With r2SCAN + spin-orbit coupling, we obtain for electrons in the conduction band of double perovskite strontium yttrium tantalate a Seebeck coefficient at 900 K (doping 1e+18 per cm³) of -733 μV/K, a Seebeck coefficient at 900 K (doping 1e+19 per cm³) of -535 μV/K, a Seebeck coefficient at 900 K (doping 1e+20 per cm³) of -342 μV/K and a Seebeck coefficient at 900 K (doping 1e+21 per cm³) of -172 μV/K.
Calculations on rhombohedral Zn5TeSe4 [R3m, #160] with HSE06 + spin-orbit coupling yield a undoped Seebeck coefficient (600 K) of -462 μV/K and a undoped Seebeck coefficient (900 K) of -345 μV/K.
Calculations on B1 rubidium fluoride with r2SCAN, Reuss's bound at 300 K yield a bulk modulus of 26 GPa. When it is measured, the bulk modulus is 26.2 GPa (rocksalt, 293 K).
Calculations on monoclinic Rb2Cd2PdCl8 [C2/m, #12] with r2SCAN+rVV10 yield a formation energy of -1.54 eV/atom.
With r2SCAN, we obtain for trigonal AcRhTeO6 [P312, #149] a distance to the next valence band of 0.02 eV.
With r2SCAN, we obtain for rhombohedral SrAl3(BO3)4 [R32, #155] an elastic constant (C11) of 365 GPa, an elastic constant (C12) of 181 GPa, an elastic constant (C13) of 97.6 GPa, an elastic constant (C33) of 213 GPa, an elastic constant (C44) of 70.9 GPa and an elastic constant (C14) of 20.1 GPa.
Calculations on orthorhombic CsHg2 [Imma, #74] with r2SCAN yield a wavelength (dip in reflectance) of 630 nm and a reflectance (dip in reflectance) of 18 %.
With r2SCAN, we obtain for rhombohedral SrRhInSn [R3m, #160] a width of hyperbolic range of 0.00 eV and a mean interband ε2 from 800 to 2500 nm of 21.
Calculations on triclinic Ag3(PO4)2 [P1, #1] with r2SCAN yield an electrons per atom (filled shells, Ag 4d) of 9.5, a band centre from the valence band top (filled shells, Ag 4d) of -2.83 eV, an electrons per atom (filled shells, P 3p) of 1.1, a band centre from the valence band top (filled shells, P 3p) of -5.46 eV, an electrons per atom (filled shells, O 2p) of 5.0 and a band centre from the valence band top (filled shells, O 2p) of -3.55 eV.
Calculations on SrPtGa [P63/mmc] with r2SCAN yield a permittivity at 633 nm (ε1) of -6.4 and a permittivity at 633 nm (ε2) of 11.
Calculations on monoclinic PtPdCo6Si4 [Pm, #6] with HSE06 (remark: doubtful: it includes the strain energy of another functional's geometry) yield a formation energy of -0.40 eV/atom.
Calculations on cubic cobalt mononitride [F-43m, #216] with LDA (VWN) yield a density of states within about 0.2 eV of the Fermi level of 0.716 states/eV per atom and a mean Fermi velocity of 5.013 10⁵ m/s.